Computed values

compound & symmetry & case & method & Sb isomer shift relative to InSb [mm/s] & quadrupolar coupling constant at the Sb nucleus [mm/s] & principal component of the electric field gradient at the antimony site [×10²¹ V/m²] & antimony electric field gradient (EFG) asymmetry parameter \\
\hline
tetragonal La$_2$Sb$_2$Sc & P4/mbm, No. 127 & Sb-121 Moessbauer spectrometry & r²SCAN+rVV10 & 1.33 & 1.95 & -4.44 & 0.51 \\
CaCo4Sb12 & Im-3 & 121Sb Mössbauer spectrum & r2SCAN & -0.91 & 6.55 & -14.9 & 0.46 \\